Calculated properties

1. trigonal Cs3Ca2MgCl9 (P-3m1, trigonal): r²SCAN+rVV10 valence-band separation E_v1 − E_v2 0.00 eV
2. monoclinic LiMn3(HPO4)2(PO4) (C2/c, monoclinic): r²SCAN+U 3d orbital population per Mn atom (occupied states) 5.2, band center ε_3d − E_VBM of occupied Mn states -2.16 eV, 1s orbital population per H atom (occupied states) 0.4, band center ε_1s − E_VBM of occupied H states -9.24 eV, 3p orbital population per P atom (occupied states) 1.1, band center ε_3p − E_VBM of occupied P states -6.45 eV
3. monoclinic Ni(H2PO2)2·6H2O (C2/c, monoclinic): r²SCAN+rVV10 distance to the convex hull 49 meV/atom, cohesion energy 3.79 eV atom⁻¹, theoretical density 1.99 g cm⁻³; vs experimental value: Ni(H2PO2)2(H2O)6 (cubic): density = 1.82 g/cm³
4. cubic Fr2NaGdBr6 (Fm-3m, cubic): r²SCAN+rVV10 average volume per atom 36.1 Å³ per atom
5. monoclinic TlV5S8 (Cm, monoclinic): DFT (r2SCAN) magnetic moment 0.14 μB/atom
6. trigonal Ba3Bi2ThO9 (P-3m1, trigonal): DFT (r2SCAN) intraband plasma frequency 0.84 eV, r.m.s. Fermi speed 4.54 ×10⁵ m/s, product of electrical resistivity ρ and carrier mean free path λ 334 ×10⁻¹⁶ Ω m², minimum plasma frequency 0.40 eV, maximum plasma frequency 0.98 eV, best-axis ρλ 245 ×10⁻¹⁶ Ω m²
7. tetragonal Al2BiSb (I-42d, tetragonal), Fe_Al: r²SCAN+rVV10 with HSE06 band edges transition level ε(0/-1) measured from the VBM 0.58 eV, transition level ε(0/-1) measured down from the CBM 0.68 eV
8. tetragonal VIn2F4 (I4/mmm, tetragonal): DFT (PBEsol) theoretical density 4.949 g cm⁻³